We ran r²SCAN on Y3LuNi4Sb4 in P-43m and found that its conventional cell volume (12 atoms) is 250.6 Å³.

When trigonal tin zinc cadmium telluride (Sn2ZnCdTe4) in #156 is calculated with rev-vdW-DF2, the unit cell volume is 280.4 Å³ and the number of formula units Z is 1.

When PtAuAgIn in P42/mmc is calculated with OFR2, the unit cell volume (8 atoms) is 136.9 Å³.

We ran SOGGA on trigonal tantalum tungsten molybdenum carbide (TaWMo2C4) in #156 and found that its conventional cell volume (8 atoms) is 83.26 Å³ and its volume per atom is 10.41 Å³.

We ran GGA-PBEsol on hexagonal protactinium nitride (PaN) in #186 and found that its unit-cell volume (Z = 2) is 71.19 Å³.

We ran r²SCAN on orthorhombic barium lutetium oxide (BaLu2O4) in #62 and found that its unit cell volume (Z = 4) is 415.2 Å³ and its volume per atom is 14.83 Å³.

When trigonal Ni3CuAl2 intermetallic in #156 is calculated with PET-OMat-S (machine-learned potential), the volume of the unit cell is 73.79 Å³ and the number of atoms in the cell is 6.

When cubic TaMnRuAl intermetallic in #216 is calculated with vdW-DF-cx, the volume of the conventional unit cell (16 atoms) is 221.3 Å³ and the volume per atom is 13.83 Å³.

When orthorhombic Au4Bi4O4Se3S in #44 is calculated with SevenNet-l3i5 (machine-learned potential), the volume of the unit cell is 625.1 Å³ and the number of formula units Z is 2.

We ran r²SCAN on Li3BaMg in C2 and found that its conventional cell volume (30 atoms) is 905.4 Å³ and its volume per atom is 30.18 Å³.

When orthorhombic Pt2Cu3Ni3 intermetallic in #69 is calculated with EAM (force field), the volume of the conventional unit cell (Z = 4) is 372.1 Å³ and the volume per atom is 11.63 Å³.

When rhombohedral IGZO (InGaZnO4) in #160 is calculated with vdW-DF3-opt2, the cell volume (hexagonal axes, Z = 3) is 248.9 Å³.

We ran SevenNet-l3i5 (machine-learned potential) on hexagonal sodium lead tin oxide (Na2PbSnO4) in #187 and found that its volume of the conventional unit cell (8 atoms) is 131.2 Å³.

When monoclinic manganese vanadium oxide (MnVO4) in #7 is calculated with r²SCAN+U, the cell volume V is 121.1 Å³ and the number of atoms in the cell is 12.

When monoclinic barium copper hafnium sulfide (Ba2Cu2HfS5) in #12 is calculated with r²SCAN, the unit-cell volume (20 atoms) is 444.6 Å³.

We ran PET-MAD-S 1.6 (machine-learned potential) on orthorhombic Ti5Ga3 intermetallic in #65 and found that its cell volume V (16 atoms) is 255.8 Å³ and its volume per atom is 15.99 Å³.

We ran GGA-PBEsol on orthorhombic platinum digermanide (PtGe2) in #58 and found that its cell volume is 104.7 Å³, its number of formula units Z is 2 and its volume per atom is 17.45 Å³.

We ran GGA-PBEsol on monoclinic tantalum niobium oxide (TaNbO5) in #6 and found that its cell volume V is 96.14 Å³ and its number of formula units Z is 1.

We ran GGA-PBEsol on rhombohedral potassium zinc arsenide (K4ZnAs2) in #166 and found that its volume of the conventional unit cell (hexagonal axes) is 748.5 Å³ and its number of atoms in the cell is 21.

We ran r²SCAN+rVV10 on monoclinic rubidium gadolinium oxide (Rb3GdO3) in #12 and found that its cell volume V is 658.6 Å³, its number of formula units Z is 4 and its volume per atom is 23.52 Å³.

We ran GGA-PBE on trigonal mercury zinc telluride (HgZnTe2) in #156 and found that its cell volume V is 133.7 Å³ and its number of formula units Z is 1.

When CdZn2Se3 in P31m is calculated with GGA-PBEsol, the cell volume is 290.1 Å³, the number of formula units Z is 2 and the volume per atom is 24.17 Å³.

When orthorhombic tungsten chromium boride (WCrB) in #62 is calculated with r²SCAN+rVV10, the volume of the unit cell (Z = 4) is 127.4 Å³.

We ran GGA-PBEsol on hexagonal potassium barium arsenide (KBaAs) in #194 and found that its unit cell volume is 193.2 Å³ and its number of formula units Z is 2.